Calculated properties

Compound  Symmetry  Functional  Result
Cs2PdH2  I4/mmm, no. 139  hybrid DFT (HSE06)  volume of the unit cell 277.9 Å³; number of atoms in the cell 10
SbTe3  P4/mmm, no. 123  DFT (LDA)  volume of the unit cell 119.9 Å³; number of formula units Z 1
LuGdO4  Cm  DFT (PBEsol)  volume of the unit cell (Z = 2) 151.1 Å³; volume per atom 12.59 Å³
AgAl3  P4/mmm, no. 123  DFT (PBE)  volume of the unit cell (Z = 1) 67.20 Å³
SbInO3  Pnma, no. 62  PBEsol+D3  volume of the unit cell 266.9 Å³; number of atoms in the cell 20; volume per atom 13.34 Å³
Sr7ZrN6  Pbcn, no. 60  DFT (r2SCAN)  volume of the unit cell (Z = 4) 1139 Å³; volume per atom 20.34 Å³
Hf3As2S3  P-62m  DFT (PBEsol)  volume of the unit cell 158.3 Å³; number of atoms in the cell 8
Ga4AlN5  I-4m2  DFT (PBEsol)  volume of the unit cell 223.9 Å³; number of formula units Z 2
LiSbVO4  P4322, no. 95  PBE+U  volume of the unit cell 366.8 Å³; number of formula units Z 4
HgS  P63mc  DFT (PBE)  volume of the unit cell 538.0 Å³; number of formula units Z 10
HfNb2TaC4  P2/m, no. 10  DFT (r2SCAN)  volume of the unit cell 91.86 Å³; number of atoms in the cell 8
ordered Sc2PSe0.5S0.5  C2/c, no. 15  hybrid DFT (HSE06)  volume of the unit cell (32 atoms) 600.2 Å³